## Ca3Pd7Al2 (space group R-3m)
r2SCAN results
EFG Vzz (Al): -3.16 ×10²¹ V/m²
Al quadrupolar asymmetry parameter ηQ: 0.00
magnitude of e²qQ/h at the Al site: 11.2 MHz
highest-frequency Al NQR line: 3.36 MHz

## Mg4SnBi (space group C2/c)
r2SCAN results
EFG Vzz (Sn): -4.47 ×10²¹ V/m²
Sn quadrupolar asymmetry parameter ηQ: 0.09
EFG Vzz (Bi): -13.4 ×10²¹ V/m²
Bi quadrupolar asymmetry parameter ηQ: 0.77
magnitude of e²qQ/h at the Bi site: 137 MHz
highest-frequency Bi NQR line: 21.6 MHz

## C6H4Cl2CoN2 (space group Pnma)
r²SCAN+rVV10 results
EFG Vzz (Co): 10.5 ×10²¹ V/m²
Co quadrupolar asymmetry parameter ηQ: 0.41
magnitude of e²qQ/h at the Co site: 107 MHz
highest-frequency Co NQR line: 22.5 MHz

## FeRh5Pd2 (space group I4/mmm)
r2SCAN results
EFG Vzz (Fe): -1.09 ×10²¹ V/m²
Fe quadrupolar asymmetry parameter ηQ: 0.00
EFG Vzz (Pd): 1.07 ×10²¹ V/m²
Pd quadrupolar asymmetry parameter ηQ: 0.00
magnitude of e²qQ/h at the Pd site: 17.1 MHz
highest-frequency Pd NQR line: 5.12 MHz

## YTe2 (space group C2/m)
r²SCAN+rVV10 results
EFG Vzz (Y): 1.15 ×10²¹ V/m²
Y quadrupolar asymmetry parameter ηQ: 0.38

## GaSeBr (space group Pmn2_1)
r²SCAN+rVV10 results
EFG Vzz (Br): 43.5 ×10²¹ V/m²
Br quadrupolar asymmetry parameter ηQ: 0.06
magnitude of e²qQ/h at the Br site: 325 MHz
highest-frequency Br NQR line: 162 MHz

## HoCrB4 (space group Pbam)
r2SCAN results
EFG Vzz (Cr): 2.33 ×10²¹ V/m²
Cr quadrupolar asymmetry parameter ηQ: 0.61
magnitude of e²qQ/h at the Cr site: 8.46 MHz
highest-frequency Cr NQR line: 4.48 MHz

## CrCo2 (space group Cmcm)
r2SCAN results
EFG Vzz (Cr): -1.18 ×10²¹ V/m²
Cr quadrupolar asymmetry parameter ηQ: 0.71
magnitude of e²qQ/h at the Cr site: 4.28 MHz
highest-frequency Cr NQR line: 2.31 MHz

## CuAl2-type dichromium boride
r2SCAN results
EFG Vzz (Cr): 1.59 ×10²¹ V/m²
Cr quadrupolar asymmetry parameter ηQ: 0.12
magnitude of e²qQ/h at the Cr site: 5.77 MHz
highest-frequency Cr NQR line: 2.89 MHz
EFG Vzz (B): 1.12 ×10²¹ V/m²
B quadrupolar asymmetry parameter ηQ: 0.00

## KSnMoF6 (space group P3)
r²SCAN+U results
EFG Vzz (Mo): 4.30 ×10²¹ V/m²
Mo quadrupolar asymmetry parameter ηQ: 0.00
magnitude of e²qQ/h at the Mo site: 2.29 MHz
highest-frequency Mo NQR line: 0.687 MHz

## LaMgAu4Ga2 (space group R-3m)
r2SCAN results
EFG Vzz (La): 0.33 ×10²¹ V/m²
La quadrupolar asymmetry parameter ηQ: 0.00
magnitude of e²qQ/h at the La site: 1.64 MHz
highest-frequency La NQR line: 0.351 MHz
EFG Vzz (Mg): 0.76 ×10²¹ V/m²
Mg quadrupolar asymmetry parameter ηQ: 0.00

## FeSCl7 (space group P2_1/c)
r²SCAN+U+rVV10 results
EFG Vzz (Fe): 0.44 ×10²¹ V/m²
Fe quadrupolar asymmetry parameter ηQ: 0.78
EFG Vzz (S): -15.4 ×10²¹ V/m²
S quadrupolar asymmetry parameter ηQ: 0.05
magnitude of e²qQ/h at the S site: 25.9 MHz
highest-frequency S NQR line: 13.0 MHz

## Nb2CSe (space group P6_3/mmc)
r2SCAN results
EFG Vzz (Nb): 4.33 ×10²¹ V/m²
Nb quadrupolar asymmetry parameter ηQ: 0.00
magnitude of e²qQ/h at the Nb site: 33.5 MHz
highest-frequency Nb NQR line: 5.58 MHz
EFG Vzz (C): 0.39 ×10²¹ V/m²
C quadrupolar asymmetry parameter ηQ: 0.00

## YSc2ZrAs4 (space group P2/m)
r2SCAN results
EFG Vzz (Y): 0.53 ×10²¹ V/m²
Y quadrupolar asymmetry parameter ηQ: 0.08
EFG Vzz (Zr): 0.92 ×10²¹ V/m²
Zr quadrupolar asymmetry parameter ηQ: 0.92
magnitude of e²qQ/h at the Zr site: 3.91 MHz
highest-frequency Zr NQR line: 1.05 MHz

## Hf2Rh3Pd3 (space group Pmmm)
r2SCAN results
EFG Vzz (Hf): 1.73 ×10²¹ V/m²
Hf quadrupolar asymmetry parameter ηQ: 0.82
magnitude of e²qQ/h at the Hf site: 141 MHz
highest-frequency Hf NQR line: 28.0 MHz

## Zr4C2BiSb (space group P-6m2)
r2SCAN results
EFG Vzz (Sb): -21.2 ×10²¹ V/m²
Sb quadrupolar asymmetry parameter ηQ: 0.00
magnitude of e²qQ/h at the Sb site: 278 MHz
highest-frequency Sb NQR line: 83.5 MHz